{"compound": "BeCN2", "space_group": "Cm", "method": "r2SCAN+rVV10 and r2SCAN", "Fröhlich coupling constant α for electrons": 1.18, "electron polaron binding energy [meV]": 142, "electron polaron effective mass [mₑ]": 1.4, "hole–LO-phonon Fröhlich coupling αh": 1.33, "hole polaron stabilization energy [meV]": 152, "polaron mass for holes [mₑ]": 1.5}
{"compound": "Cs2PoBr6", "space_group": "Fm-3m", "method": "r2SCAN+rVV10 and r2SCAN", "Fröhlich coupling constant α for electrons": 2.49, "electron polaron binding energy [meV]": 37, "electron polaron effective mass [mₑ]": 0.70, "mean longitudinal optical phonon energy [meV]": 14}
{"compound": "ZnBeTe2", "space_group": "Pmc21", "method": "r2SCAN+rVV10 and r2SCAN", "Fröhlich coupling constant α for electrons": 0.362, "electron polaron binding energy [meV]": 12, "electron polaron effective mass [mₑ]": 0.34, "hole–LO-phonon Fröhlich coupling αh": 0.410, "hole polaron stabilization energy [meV]": 14, "polaron mass for holes [mₑ]": 0.44}
{"compound": "GaNbO4", "space_group": "C2/m", "method": "r²SCAN", "Fröhlich coupling constant α for electrons": 3.69, "electron polaron binding energy [meV]": 315, "mean longitudinal optical phonon energy [meV]": 82}